compound & symmetry & theory & result \\
\hline
Y$_{8}$Te$_{3}$ & R-3m & r2SCAN meta-GGA & conventional cell volume (hexagonal axes, Z = 3) 1071 Å³ \\
K$_{36}$CrAg$_{17}$Sb$_{18}$ & P-1 & r2SCAN meta-GGA & unit cell volume 2469 Å³; number of formula units Z 1 \\